| Compound | Symmetry | Case | Method | RPBE adsorption energy of N [eV] |
|---|---|---|---|---|
| monoclinic NbMn2P12 | C2/c, No. 15 | (10-1)-oriented surface | RPBE | 0.81 |